With rVV10, we obtain for CBrAs (R3m, No. 160) (biaxially strained by -1.5% in the (0001) plane) (remark: doubtful) an average electron effective mass of 0.95 m0.
With r2SCAN meta-GGA, we obtain for ZnGeF6 (R-3) an average electron effective mass of 0.54 m0.
With r2SCAN meta-GGA, we obtain for PuPoO4 (I41/amd) an average electron effective mass of 36.00 m0.
With r2SCAN+rVV10, we obtain for Sr4BiSe2I (P2/m) an average electron effective mass of 0.36 m0.
Calculations on CdCuKS2 (P2/c, No. 13) with r2SCAN+rVV10 yield an average electron effective mass of 0.50 m0.
With rev-vdW-DF2, we obtain for YOI (R-3m, No. 166) (biaxially strained by -2.4% in the (0001) plane) an average electron effective mass of 1.26 m0.
Calculations on K2CO3 (P21/m) with DFT (PBEsol) yield an average electron effective mass of 0.61 m0.
With r2SCAN+D3(BJ)-ATM, we obtain for AlCdAgSe3 (Cm, No. 8) an average electron effective mass of 0.14 m0.
Calculations on AgCs2Sb (Cmcm, No. 63) with r2SCAN+rVV10 yield an average electron effective mass of 0.47 m0.
Calculations on LuYGe2O7 (C2, No. 5) with DFT-LDA yield an average electron effective mass of 0.41 m0.
With r2SCAN meta-GGA, we obtain for Cd2KRbCl4Br2 (I4/mmm, No. 139) an average electron effective mass of 0.25 m0.
Calculations on Tl3Na2KBr6 (C2/m, No. 12) with r2SCAN+rVV10 yield an average electron effective mass of 0.78 m0.
With r2SCAN meta-GGA, we obtain for Ba2La3Si3O12F (P63/m) an average electron effective mass of 37.00 m0.
Calculations on HfNpLi2O6 (P21/c, No. 14) with r2SCAN meta-GGA yield an average electron effective mass of 5.10 m0.
Calculations on Pb2SnZnS4 (Pm) (at 8 GPa) with DFT-LDA yield an average electron effective mass of 0.36 m0.
Calculations on C16H11ClN2OS2 (P-1, No. 2) with r2SCAN+rVV10 yield an average electron effective mass of 8.10 m0.
With r2SCAN+U, we obtain for Mn4Ho8Ba5O21 (I4/m, No. 87) an average electron effective mass of 3.50 m0.
Calculations on corundum-type In2S3 (under uniaxial strain of +0.75% in the [0001] direction) with DFT (PBEsol) yield an average electron effective mass of 0.07 m0.
With r2SCAN meta-GGA, we obtain for DyCs3F6 (C2/m, No. 12) an average electron effective mass of 0.50 m0.
Calculations on MgNa4Si2Se6 (C2, No. 5) (-3% strain along the [100] axis, no transverse cell relaxation) with r2SCAN meta-GGA yield an average electron effective mass of 0.73 m0.
With r2SCAN meta-GGA, we obtain for ReMg2KN4 (Pmn21, No. 31) an average electron effective mass of 2.00 m0.
Calculations on graphitic ZnO with DFT (PBEsol) yield an average electron effective mass of 0.16 m0. Experiment gives ZnO (wurtzite, P63mc) an electron mass of 0.27 m_e.
With r2SCAN meta-GGA, we obtain for Ba11C2N10 (P42/mnm, No. 136) an average electron effective mass of 0.67 m0.
With BEEF-vdW, we obtain for MgAs2P2 (P21/c, No. 14) (remark: doubtful: the gap is so narrow that the bands may be inverted) an average electron effective mass of 0.38 m0.